PdCuSn (P4/nmm) / r2SCAN / volume of the unit cell 100.7 Å³ / number of formula units Z 2
cubic MoF6 / r2SCAN+D4 / volume of the unit cell (Z = 2) 261.9 Å³
Ba2Au2CoO2Se2 (I4/mmm) / PET-OMat-S (machine-learned potential) / volume of the unit cell (Z = 2) 366.8 Å³
NaLuS2 (R-3m) / r2SCAN / volume of the unit cell (hexagonal axes) 259.2 Å³ / number of formula units Z 3
TaNbP4 (P1) / r2SCAN / volume of the unit cell (6 atoms) 96.08 Å³
In2Al3P2As3 (R3m) / PBEsol / volume of the unit cell (hexagonal axes) 716.4 Å³ / number of formula units Z 3
TiVC (P4/nmm) / LDA / volume of the unit cell 66.97 Å³ / number of atoms in the cell 6
rutile CoF2 / PBE0 / volume of the unit cell 70.74 Å³ / number of formula units Z 2
In2Ga3P5 (I-4m2) / PET-OMat-S (machine-learned potential) / volume of the unit cell 459.9 Å³ / number of atoms in the cell 20
Na6LiSc14As7S14 (R3) / r2SCAN+rVV10 / volume of the unit cell (hexagonal axes) 2554 Å³ / number of atoms in the cell 126
NiAu2In4 (R-3m) / PBEsol / volume of the unit cell (hexagonal axes, Z = 3) 441.2 Å³
ordered Cs0.5Rb0.5SnI3 (Pm) / HSEsol / volume of the unit cell (10 atoms) 447.1 Å³
CdCl2 (R-3m) / MACE-MPA-0+D3(BJ) (machine-learned potential) / volume of the unit cell (hexagonal axes) 222.7 Å³ / number of formula units Z 3
BaCaOS (P63mc) / r2SCAN+D4 / volume of the unit cell 206.0 Å³ / number of atoms in the cell 8 / volume per atom 25.75 Å³
4H-ZnS (P63mc) / LDA / volume of the unit cell 149.7 Å³ / number of atoms in the cell 8
YCoNi4 (P-6m2) / r2SCAN / volume of the unit cell (Z = 1) 80.40 Å³
Cu2ZnAl3PS5 (P-4) / HSEsol / volume of the unit cell 897.1 Å³ / number of atoms in the cell 48
Zn4SnSeTe4 (P4mm) / rev-vdW-DF2 / volume of the unit cell (Z = 1) 267.1 Å³ / volume per atom 26.71 Å³
Ag2CdSnSeSTe2 (Cm) / PBEsol / volume of the unit cell (16 atoms) 462.4 Å³
Al2InP3 (P3m1) / r2SCAN / volume of the unit cell 132.7 Å³ / number of atoms in the cell 6 / volume per atom 22.12 Å³
ordered InAl0.5Ga0.5O3 (Cm) / MACE-MPA-0+D3(BJ) (machine-learned potential) / volume of the unit cell (20 atoms) 245.6 Å³
Hf3Ni3Sb2As2 (I213) / r2SCAN / volume of the unit cell 686.4 Å³ / number of formula units Z 4
AlSiS (R-3m) / rev-vdW-DF2 / volume of the unit cell (hexagonal axes, 18 atoms) 387.5 Å³ / volume per atom 21.53 Å³
PoSe2 (C2/m) / optB86b-vdW (remark: doubtful: it relaxed to a cell whose proportions differ from the given one's by over 8%) / volume of the unit cell 169.2 Å³ / number of formula units Z 2
Ba2TiSnO6 (P4/mmm) / PBEsol / volume of the unit cell 134.2 Å³ / number of formula units Z 1
Mo4S5Se3 (Pm) / PBE+D3(BJ) / volume of the unit cell 218.2 Å³ / number of formula units Z 1
MgCu2-type CaAl2 / r2SCAN / volume of the unit cell (24 atoms) 508.2 Å³
BaZn2PtAu (I4mm) / MACE-MPA-0 (machine-learned potential) / volume of the unit cell 226.1 Å³ / number of formula units Z 2
Li4H3I (Pm-3m) / LDA / volume of the unit cell (Z = 1) 118.8 Å³ / volume per atom 14.85 Å³
W2RuPt (I4/mmm) / r2SCAN / volume of the unit cell (8 atoms) 119.5 Å³
NiSi3P4 (I-42m) / SevenNet-l3i5+D3(BJ) (machine-learned potential) / volume of the unit cell 273.9 Å³ / number of formula units Z 2
Ta4V6GaSi (P-3m1) / r2SCAN / volume of the unit cell 177.1 Å³ / number of atoms in the cell 12 / volume per atom 14.76 Å³